First-principles data

With DFT-r2SCAN, we obtain for Ca2CuPdN2 in Pmmm a compression modulus of 103 GPa. With r²SCAN+SOC, we obtain for Pt4Ag in C2/m a volume per atom of 15.6 Å³ per atom.